DFT results

## YbPdF6 (R-3, no. 148)
hybrid DFT (HSE06) results
calculated electronic band gap: 2.4 eV

## Pnma LaCrO3(100) on Pm-3m SrTiO3(110)
r2SCAN+rVV10 with HSE06 band edges results
hole barrier from the film into the substrate: 0.686 eV
electron barrier from the substrate into the film: 1.76 eV

## C8H6Br2CuN2 (C2/m, no. 12)
r2SCAN+rVV10 results
E_form: -0.1 eV atom⁻¹

## MgMnS2 (Pmn21, no. 31)
r2SCAN+rVV10 results
shear modulus: 15 GPa
modulus of elasticity in tension: 39 GPa

## Ca2CuAuP2 (P-6m2, no. 187)
DFT (r2SCAN) results
Cu 3d orbital occupancy per atom: 9.8
DOS-weighted average of E − E_F over occupied Cu 3d states: -3.85 eV
Au 5d orbital occupancy per atom: 9.5
DOS-weighted average of E − E_F over occupied Au 5d states: -6.17 eV
P 3p orbital occupancy per atom: 4.6
DOS-weighted average of E − E_F over occupied P 3p states: -3.90 eV

## YbSe4Br6 (P-1, no. 2)
r2SCAN+rVV10 results
Yb 5d partial density of states at the Fermi level per eV per Yb atom: 0.039
Yb 4f partial density of states at the Fermi level per eV per Yb atom: 3.18
Se 4p partial density of states at the Fermi level per eV per Se atom: 0.22
Br 4p partial density of states at the Fermi level per eV per Br atom: 0.20

## Cd2BeO3 (Cmc21, no. 36), O_i defect
r2SCAN with HSE06 band edges results
photoluminescence linewidth at room temperature for recombination of a conduction-band electron with the defect in charge state +1: 0.63 eV

## YPdAsP (P4/nmm, no. 129)
DFT (PBEsol) results
mass density: 6.892 g/cm^3
average nearest-neighbor distance ⟨d_NN⟩: 2.655 Å
lattice parameter a: 3.905 Å
c-axis lattice parameter: 9.519 Å
average distance from Y to its 12 nearest neighbors: 3.029 Å

## TiFe2P2 (P-3m1, no. 164)
DFT (r2SCAN) results
average volume of titanium atoms by Bader partitioning: 9.8 Å^3
average volume of iron atoms by Bader partitioning: 11.3 Å^3
average volume of phosphorus atoms by Bader partitioning: 17.8 Å^3

## Rb2MnInI6 (P-1, no. 2)
hybrid DFT (HSE06) results
calculated electronic band gap: 0.0 eV

## Ca3Ga2Si (Pnma, no. 62)
DFT (r2SCAN) results
Ca 3d partial density of states at the Fermi level per eV per Ca atom: 0.54
Ga 4s partial density of states at the Fermi level per eV per Ga atom: 0.032
Ga 4p partial density of states at the Fermi level per eV per Ga atom: 0.62
Si 3p partial density of states at the Fermi level per eV per Si atom: 0.35

## LaScSb (I4/mmm, no. 139)
hybrid DFT (HSE06) results
calculated electronic band gap: 0.0 eV